Cd1 Hg1 Se4 Zn2 (space group P-42m, No. 111)
functional: DFT-r2SCAN
unit cell volume: 206.2 Å³
number of formula units Z: 1
volume per atom: 25.77 Å³

HgIn2S4 (mercury thioindate) (space group I-4, No. 82)
functional: DFT-r2SCAN
unit cell volume: 366.9 Å³
number of atoms in the cell: 14

IrPt2NiAl4 (space group Pmm2)
functional: DFT-PBEsol
unit cell volume: 108.1 Å³
number of atoms in the cell: 8
volume per atom: 13.51 Å³

Cs2 F12 Fe3 Zr1 (space group C2/m, No. 12)
functional: PBE+U
unit cell volume (36 atoms): 661.0 Å³
volume per atom: 18.36 Å³

Al5 As5 B2 P2 (space group R3m, No. 160)
functional: DFT-PBEsol
unit cell volume (hexagonal axes, 42 atoms): 820.6 Å³

Ba4 Br5 P1 (space group Immm, No. 71)
functional: DFT-r2SCAN
unit cell volume (20 atoms): 798.5 Å³

Cu1 Ge1 Sc1 (space group P-62m, No. 189)
functional: DFT-r2SCAN
unit cell volume: 144.9 Å³
number of atoms in the cell: 9

Ag2 Nb1 O6 Ta1 (space group R3, No. 146)
functional: DFT-PBE
unit cell volume (hexagonal axes): 375.6 Å³
number of formula units Z: 3

AlSb (aluminium antimonide)
functional: DFT-PBEsol
unit cell volume (Z = 4): 234.7 Å³

Li1 S2 Si1 (space group P2/m, No. 10)
functional: DFT-HSE06
unit cell volume: 151.0 Å³
number of formula units Z: 2
volume per atom: 18.88 Å³

Co9 Cu2 Ni6 Y2 (space group P63/mmc, No. 194)
functional: DFT-r2SCAN
unit cell volume (Z = 2): 476.1 Å³

Cl4 Li1 Tl1 (space group C2/m, No. 12)
functional: HSE06+D3
unit cell volume: 295.9 Å³
number of formula units Z: 2
volume per atom: 24.66 Å³

CePt5Sb (space group P-1)
functional: DFT-r2SCAN
unit cell volume (14 atoms): 260.0 Å³
volume per atom: 18.57 Å³

body-centered cubic titanium
functional: DFT-PBEsol
unit cell volume (2 atoms): 33.17 Å³

Pb4SiGe (space group P4/mmm)
functional: SevenNet-l3i5 (machine-learned potential)
unit cell volume (6 atoms): 180.0 Å³

C8H9F8N4NiP (space group C2/c, No. 15)
functional: r2SCAN+rVV10
unit cell volume (124 atoms): 1143 Å³